Computed values

* W5Si2 (space group R-3m, no. 166): DFT-r2SCAN magnetic moment per formula unit 0.00 μB